Calculated properties

crystal	space group	functional	result
RhSBr	C2/m	r²SCAN+rVV10 shifted to the HSE06 gap	calculated blueshift of the absorption onset from the bandgap 0.26 eV; direct absorption onset at α = 10 μm⁻¹ 2.54 eV; 589 nm absorption coefficient due to k-conserving transitions 1.2 per μm; ideal solar cell efficiency η (thickness L = 0.5 μm, direct absorption) 18.8 %
MgHgSe₂	R3m	r²SCAN+rVV10 shifted to the HSE06 gap	calculated blueshift of the absorption onset from the bandgap 0.03 eV; direct absorption onset at α = 10 μm⁻¹ 2.33 eV; 589 nm absorption coefficient due to k-conserving transitions 8.2 per μm; ideal solar cell efficiency η (thickness L = 0.5 μm, direct absorption) 31.7 %
RbCuBr6	P-1	r²SCAN+rVV10 shifted to the HSE06 gap	calculated blueshift of the absorption onset from the bandgap 0.26 eV; direct absorption onset at α = 10 μm⁻¹ 1.00 eV; 589 nm absorption coefficient due to k-conserving transitions 23 per μm; ideal solar cell efficiency η (thickness L = 0.5 μm, direct absorption) 19.1 %
Sc₂TiTe₄	C2/m	r²SCAN+rVV10 shifted to the HSE06 gap	calculated blueshift of the absorption onset from the bandgap 0.19 eV; direct absorption onset at α = 10 μm⁻¹ 1.23 eV; 589 nm absorption coefficient due to k-conserving transitions 27 per μm; ideal solar cell efficiency η (thickness L = 0.5 μm, direct absorption) 24.0 %
Sr₈As₅Br	I-4	r²SCAN+rVV10 shifted to the HSE06 gap	calculated blueshift of the absorption onset from the bandgap 0.13 eV; direct absorption onset at α = 10 μm⁻¹ 2.40 eV; 589 nm absorption coefficient due to k-conserving transitions 2.1 per μm; ideal solar cell efficiency η (thickness L = 0.5 μm, direct absorption) 21.5 %
Na2TiSe3	C2/m	r²SCAN shifted to the HSE06 gap	calculated blueshift of the absorption onset from the bandgap 0.29 eV; direct absorption onset at α = 10 μm⁻¹ 1.96 eV; 589 nm absorption coefficient due to k-conserving transitions 41 per μm; ideal solar cell efficiency η (thickness L = 0.5 μm, direct absorption) 21.1 %
AuInZrTe3	P21/m	r²SCAN shifted to the HSE06 gap + spin-orbit coupling	calculated blueshift of the absorption onset from the bandgap 0.16 eV; direct absorption onset at α = 10 μm⁻¹ 1.27 eV; 589 nm absorption coefficient due to k-conserving transitions 38 per μm; ideal solar cell efficiency η (thickness L = 0.5 μm, direct absorption) 2.2 %
LiGeSe₂	P-1	r²SCAN shifted to the HSE06 gap	calculated blueshift of the absorption onset from the bandgap 0.32 eV; direct absorption onset at α = 10 μm⁻¹ 2.87 eV; 589 nm absorption coefficient due to k-conserving transitions 0.00 per μm; ideal solar cell efficiency η (thickness L = 0.5 μm, direct absorption) 15.0 %
α′-Eu₂SiO₄	-	r²SCAN shifted to the HSE06 gap	calculated blueshift of the absorption onset from the bandgap 0.24 eV; direct absorption onset at α = 10 μm⁻¹ 3.29 eV; 589 nm absorption coefficient due to k-conserving transitions 0.00 per μm; ideal solar cell efficiency η (thickness L = 0.5 μm, direct absorption) 12.6 %
La₃ONTe₂	Pnma	r²SCAN+rVV10 shifted to the HSE06 gap	calculated blueshift of the absorption onset from the bandgap 0.16 eV; 589 nm absorption coefficient due to k-conserving transitions 0.82 per μm; ideal solar cell efficiency η (thickness L = 0.5 μm, direct absorption) 19.5 %
Tl₄BrCl₃	Pmmm	r²SCAN+rVV10 shifted to the HSE06 gap	calculated blueshift of the absorption onset from the bandgap 0.18 eV; direct absorption onset at α = 10 μm⁻¹ 3.86 eV; 589 nm absorption coefficient due to k-conserving transitions 0.00 per μm; ideal solar cell efficiency η (thickness L = 0.5 μm, direct absorption) 9.6 %
Pb₂Se₅	P1	r²SCAN+rVV10 shifted to the HSE06 gap	calculated blueshift of the absorption onset from the bandgap 0.26 eV; direct absorption onset at α = 10 μm⁻¹ 1.87 eV; 589 nm absorption coefficient due to k-conserving transitions 24 per μm; ideal solar cell efficiency η (thickness L = 0.5 μm, direct absorption) 18.8 %